Computed values

Ag₁₂ZnAl₃ [P4/mmm]
functional: DFT (r2SCAN)
formation enthalpy: -0.02 eV/atom